DFT results

| formula | space group | theory | result |
|---|---|---|---|
| Hf4Zr3Sn | Pmm2, No. 25 | PBEsol | volume of the conventional unit cell (8 atoms) 174.1 Å³; volume per atom 21.76 Å³ |
| SiC | P3m1, No. 156 | PBE | volume of the conventional unit cell (10 atoms) 104.9 Å³ |
| Ga2AlAs2Sb | P3m1, No. 156 | WC | volume of the conventional unit cell 298.7 Å³; number of formula units Z 2; volume per atom 24.89 Å³ |
| Fe2TiO5 | C2/c, No. 15 | r2SCAN | volume of the conventional unit cell (Z = 4) 331.5 Å³ |
| Cu2HgGeSe3Te | Ama2, No. 40 | PET-MAD-S 1.6 (machine-learned potential) | volume of the conventional unit cell (32 atoms) 788.6 Å³ |
| Sc2SbTe | R-3m | PBEsol | volume of the conventional unit cell (hexagonal axes) 294.0 Å³; number of atoms in the cell 12; volume per atom 24.50 Å³ |
| ZnBe2S2Se | C222, No. 21 | r2SCAN | volume of the conventional unit cell (Z = 2) 188.3 Å³ |
| K3H | P-3m1, No. 164 | r2SCAN+rVV10 | volume of the conventional unit cell 180.1 Å³; number of atoms in the cell 4 |
| Lu2Cu2SrPbS6 | Amm2, No. 38 | r2SCAN | volume of the conventional unit cell (24 atoms) 504.3 Å³ |
| ScInMoO6 | Pbcn, No. 60 | r2SCAN | volume of the conventional unit cell (Z = 4) 424.4 Å³; volume per atom 11.79 Å³ |
| Ge2VO6 | C2/c, No. 15 | r2SCAN+U | volume of the conventional unit cell 453.2 Å³; number of formula units Z 4 |
| K5Li2NdF10 | Pnma, No. 62 | r2SCAN | volume of the conventional unit cell 1090 Å³; number of atoms in the cell 72 |
| Hg5Se4Te | R3m, No. 160 | HSE06 | volume of the conventional unit cell (hexagonal axes) 918.6 Å³; number of atoms in the cell 30 |
| RbAg2TeBr8 | P-1, No. 2 | r2SCAN+rVV10 | volume of the conventional unit cell (12 atoms) 376.6 Å³ |
| Au4Pb4BiSb3 | P-43m, No. 215 | AM05 | volume of the conventional unit cell 322.6 Å³; number of atoms in the cell 12 |
| YFeRuAsP | C2, No. 5 | r2SCAN | volume of the conventional unit cell 156.5 Å³; number of formula units Z 2 |